Calculations on Au2CuIn [No. 225] with r2SCAN yield a formation energy of -0.10 eV/atom.